Calculated properties

Ge50Se50 glass
functional: r2SCAN+rVV10
remark: a learned potential made the glass; its conductivities tend to be high
glass-limit thermal conductivity at 300 K from Cahill's formula: 0.37 W m⁻¹ K⁻¹
high-temperature limit of the Cahill-Pohl minimum thermal conductivity: 0.38 W m⁻¹ K⁻¹
compressional wave velocity: 2.85 km s⁻¹
transverse acoustic velocity: 1.58 km s⁻¹

W6TaHfS12Se4 [Imm2]
functional: r2SCAN+D3(BJ)
atomic volume: 19.2 Å3/atom